crystal	symmetry	theory	remark	result
LiIr2Al	Fm-3m	DFT (r2SCAN)	-	net moment per formula unit 0.00 μB
Cs4MgSe3	P-1	r2SCAN+rVV10	-	M_tot per f.u. 0.00 μ_B
zircon-type TaBO4	-	DFT (r2SCAN)	-	magnetic moment 0.00 μB per formula unit
Sc2CdN	Cmcm	DFT (r2SCAN)	-	net magnetic moment 0.00 μB per formula unit
Al2TaO4N	Pnma	DFT (r2SCAN)	-	total magnetic moment 0.00 μB/formula unit
Mg4AcP3Te	#156	r2SCANh	-	magnetic moment per formula unit 0.00 μB
Y3Co7Ni2	R-3m	BEEF-vdW	-	total spin moment per formula unit 7.64 μB
VMn2S3	#59	r2SCAN+rVV10	-	total spin moment 0.00 μB per formula unit
CoFe5Mn2	#99	DFT (r2SCAN)	another spin order may be lower	magnetic moment 21.44 μB/formula unit
Pb2SnPr2	#127	DFT (PBEsol)	another spin order may be lower	total magnetic moment 4.84 μB/formula unit
PtNd2BaO5	#127	DFT (PBE)	4f moments left out	total magnetic moment per formula unit 0.00 μB
UTlKI6	#163	r2SCAN+U	-	magnetic moment 2.00 μB per formula unit
Mo2O3	#12	DFT (r2SCAN)	-	total magnetic moment 0.00 μB per formula unit
CoMnLi14O9	#143	DFT (r2SCAN)	another spin order may be lower	magnetic moment 8.0 μB per formula unit
Ru8Ni4Ca4KP12	#65	DFT (r2SCAN)	-	magnetic moment per formula unit 0.00 μB
PbI2	C2/m	DFT (PBE)	-	magnetic moment per formula unit 0.00 μB
MnFe3	Pm-3m	r2SCAN+SOC	-	total magnetic moment 12.2 μB per formula unit
GaPdGd	#57	PBE+U	another spin order may be lower	total spin moment per formula unit 7.36 μB
Ni4PdMn	#2	hybrid DFT (HSE06)	another spin order may be lower	net magnetic moment 7.88 μB per formula unit
CdVTaBr6	#8	rev-vdW-DF2	-	net magnetic moment 0.44 μB per formula unit
CoSbF6	#147	r2SCAN+U+rVV10	-	magnetic moment per formula unit 0.00 μB
Rb3AsF7	#127	DFT (r2SCAN)	-	total magnetic moment 0.00 μB per formula unit
CdVO6P	#1	DFT (r2SCAN)	-	total spin moment per formula unit 0.00 μB
Co2Au2TeO6	#12	LDA+U	another spin order may be lower	total magnetic moment 6.00 μB/formula unit